formula; symmetry; method; shear elastic modulus [GPa]; elastic modulus [GPa]; Poisson ratio; theoretical density [g cm⁻³]; bulk modulus (K) [GPa]; elastic anisotropy index Aᵁ
C14H18N4O4S2; P-1; r2SCAN+rVV10; 5.3; 14.0; 0.32; 1.46; 12.6; 3.0